[r2SCAN] Nb5ZrC6 (C2/m, no. 12): resistivity at 300 K of a square wire 8 nm wide in r2SCAN, with any correction for spin-orbit coupling = 39.6 μΩ cm, Drude lifetime of the electrons at 300 K in r2SCAN, with any correction for spin-orbit coupling = 4.7 fs, phonon-limited resistivity at 77 K by Ziman's formula in r2SCAN, with any correction for spin-orbit coupling = 3.38 μΩ cm, plasma energy in r2SCAN, with any correction for spin-orbit coupling = 6.04 eV, rise of the phonon-limited resistivity with temperature at 300 K in r2SCAN, with any correction for spin-orbit coupling = 0.415 % per K, ratio of the highest to the lowest resistivity by direction in r2SCAN, with any correction for spin-orbit coupling = 1.17